First-principles data

Crystal, Symmetry, Method, Result
HfTi2Ir9, "P-3m1, no. 164", PET-OMAD-S (machine-learned potential), cell volume (Z = 1) 173.0 Å³
B20 CoSi, P213, GFN1-xTB (tight binding), unit cell volume (8 atoms) 91.97 Å³; volume per atom 11.50 Å³
Pb3Zn3S2Se4, P3m1, DFT (PBEsol), volume of the conventional unit cell 333.9 Å³; number of formula units Z 1
Au2ZnSnS4, "I-42m, no. 121", DFT (PBEsol), unit cell volume (16 atoms) 355.6 Å³